First-principles data

| Crystal | Symmetry | Theory | Remark | Result | measured |
|---|---|---|---|---|---|
| Ti₅CuAu₂ | P4/mmm | r²SCAN | the magnetic order is undecided | max. atomic moment 0.79 Bohr magnetons; J_s 0.00 T; modulus of the electron spin polarization P(E_F) 0.00 %; energy of the lowest non-ferromagnetic order relative to the ferromagnetic state -1 meV per magnetic atom | - |
| Zr₇C₂ | P6₃/mmc | r²SCAN | - | max. atomic moment 0.10 Bohr magnetons; J_s 0.00 T; modulus of the electron spin polarization P(E_F) 0.00 %; energy of the lowest non-ferromagnetic order relative to the ferromagnetic state -25 meV per magnetic atom | - |
| Li₂V(PO₄)F₂ | P2₁/c | r2SCAN+U | the magnetic order is undecided | max. atomic moment 1.52 Bohr magnetons; J_s 0.21 T; energy of the lowest non-ferromagnetic order relative to the ferromagnetic state 0.0 meV per magnetic atom | - |
| MnFeF₅ | Pmma | r2SCAN+U | - | max. atomic moment 4.06 Bohr magnetons; J_s 0.00 T; energy of the lowest non-ferromagnetic order relative to the ferromagnetic state -84.3 meV per magnetic atom | - |
| perovskite KNiF₃ | - | r2SCAN+U | - | max. atomic moment 1.74 Bohr magnetons; J_s 0.00 T; energy of the lowest non-ferromagnetic order relative to the ferromagnetic state -72 meV per magnetic atom | ordered moment = 1.9 μB (perovskite, for Ni, neutron diffraction) |
| PrRh3B | Pm-3m | r²SCAN | 4f moments left out; the magnetic order is undecided | max. atomic moment 0.22 Bohr magnetons; J_s 0.09 T; modulus of the electron spin polarization P(E_F) 21 %; energy of the lowest non-ferromagnetic order relative to the ferromagnetic state 3 meV per magnetic atom | - |
| Ba4Zn3Ga5 | P-6m2 | r²SCAN | the magnetic order is undecided | max. atomic moment 0.05 Bohr magnetons; J_s 0.02 T; modulus of the electron spin polarization P(E_F) 38 % | - |
| Co₁₆Si₁₅As | Fm3̄m | r²SCAN | - | max. atomic moment 0.98 Bohr magnetons; J_s 0.49 T; modulus of the electron spin polarization P(E_F) 41 %; energy of the lowest non-ferromagnetic order relative to the ferromagnetic state 62 meV per magnetic atom | - |